Calculated properties

Compound; Space group; Case; Theory; Lattice thermal conductivity within one 100 nm grain (a) [W/(m K)]; Lattice thermal conductivity within one 100 nm grain (b) [W/(m K)]; Lattice thermal conductivity within one 100 nm grain (c) [W/(m K)]
NiSn(PO4)2; P21/m; at 600 K; r²SCAN+U; 2.7; 3.1; 2.3